DFT-r2SCAN predicts that V3WMo (C2/m) has a ratio of absorption cross-section to particle volume for a small sphere suspended in water at wavelengths of 400 to 700 nm of 11 μm²/μm³ and a ratio of absorption cross-section to particle volume for a small sphere suspended in water at wavelengths of 700 to 1350 nm of 4.2 μm²/μm³.
DFT-r2SCAN predicts that Au2ZnSn (P21/m, monoclinic) has a ratio of absorption cross-section to particle volume for a small sphere suspended in water at wavelengths of 400 to 700 nm of 11 μm²/μm³ and a ratio of absorption cross-section to particle volume for a small sphere suspended in water at wavelengths of 700 to 1350 nm of 1.7 μm²/μm³.
DFT-r2SCAN gives CrFe2Ru (P4/mmm, tetragonal) a ratio of absorption cross-section to particle volume for a small sphere suspended in water at wavelengths of 400 to 700 nm of 8.3 μm²/μm³ and a ratio of absorption cross-section to particle volume for a small sphere suspended in water at wavelengths of 700 to 1350 nm of 3.9 μm²/μm³.
DFT-r2SCAN gives Au5Al2Bi (Immm, orthorhombic) a ratio of absorption cross-section to particle volume for a small sphere suspended in water at wavelengths of 400 to 700 nm of 14 μm²/μm³ and a ratio of absorption cross-section to particle volume for a small sphere suspended in water at wavelengths of 700 to 1350 nm of 3.2 μm²/μm³.